Computed values

Calculations on Ruddlesden–Popper Sr4Ti3O10 with r²SCAN+U+rVV10 yield a volume of the conventional unit cell of 426.7 Å³ and a number of atoms in the cell of 34. Calculations on Cu2AuIn [P4/mmm] with rev-vdW-DF2 yield a unit cell volume (4 atoms) of 62.18 Å³. Calculations on titanium vanadium sulfide (TiVS2) [#149] with r²SCAN yield a cell volume (Z = 3) of 168.9 Å³ and a volume per atom of 14.08 Å³. With PBEsol, we obtain for cesium lanthanum scandium sulfide (Cs3La2ScS6) [#8] a cell volume V of 702.8 Å³ and a number of formula units Z of 2. Calculations on Hf4CO2N [#123] with MACE-MPA-0 (machine-learned potential) yield a volume of the unit cell (Z = 2) of 190.0 Å³. With PBEsol, we obtain for yttrium titanium germanide (YTiGe) [#139] a unit cell volume (12 atoms) of 244.3 Å³. With PBEsol, we obtain for ordered CdS0.2Te0.8 [#44] a cell volume (20 atoms) of 640.4 Å³. Calculations on half-Heusler TiRhSn with r²SCAN yield a cell volume of 232.7 Å³, a number of atoms in the cell of 12 and a volume per atom of 19.39 Å³. Calculations on AlSiP [P3m1] with r²SCAN yield a conventional cell volume (Z = 2) of 123.2 Å³. With r²SCAN, we obtain for Ti2TaRh3 [P2/m] a cell volume (Z = 1) of 90.18 Å³. With PBEsol, we obtain for nickel niobium oxide (NiNbO4) [#12] a unit cell volume of 284.4 Å³, a number of formula units Z of 4 and a volume per atom of 11.85 Å³. With PBEsol, we obtain for Ca3ZnAl3Ga2 [P-62m] a conventional cell volume of 186.5 Å³, a number of formula units Z of 1 and a volume per atom of 20.73 Å³.